First-principles data

Q: What does HSE06 give for MgC20N2F28 (P-1)?
A: The computed bandgap is 5.06 eV.

Q: What does r²SCAN+rVV10 give for CuAgAsP3 (P-1)?
A: The computed bandgap is 0.22 eV.

Task: estimate the G0W0 with spin-orbit coupling result for Al2Ge5O13 (P-1, #2).
Answer: computed bandgap 5.37 eV

Task: estimate the HSE06 result for a random alloy of Ga0.867Mo0.133As (F-43m).
Answer: computed bandgap 0.34 eV

Task: estimate the HSE03 result for Hg2Cd2Te3S (P1, #1) (-1% uniaxial deformation along [001]).
Answer: computed bandgap 0.56 eV

Q: What does r2SCAN give for SnTaHf2 (Cmcm, #63)?
A: The computed bandgap is 0.00 eV.

Q: What does HSE06 give for C6H14MgN8O14 (P-1, #2)?
A: The computed bandgap is 3.38 eV.

Q: What does r²SCAN+rVV10 give for PbAgCl3 (Cm, #8)?
A: The computed bandgap is 3.07 eV.